crystal	space group	functional	result
tetragonal Ba2HfS2Se2	I4/mmm, #139	DFT-r2SCAN	lowest q = 0 optical phonon frequency ν_opt (minus sign if imaginary) 60.41 1/cm; mean phonon thermal conductivity κ_ph at a temperature of 300 K 2.191 W m-1 K-1; phonon thermal conductivity perpendicular to the c-axis at 300 K 2.546 W m-1 K-1; c-axis κ_lat at 300 K 1.481 W m-1 K-1; lattice thermal conductivity (κ_xx + κ_yy + κ_zz)/3 at 300 K with one isotope per element 2.205 W m-1 K-1
Nb2VZn	P4/mmm	PET-OMat-S (machine-learned potential)	lowest q = 0 optical phonon frequency ν_opt (minus sign if imaginary) 125.2 1/cm
Ta2Nb	I4/mmm	DFT (LDA)	lowest q = 0 optical phonon frequency ν_opt (minus sign if imaginary) 139.9 1/cm
trigonal CAS2	P-3, #147	MACE-MPA-0 (machine-learned potential)	lowest q = 0 optical phonon frequency ν_opt (minus sign if imaginary) 114.2 1/cm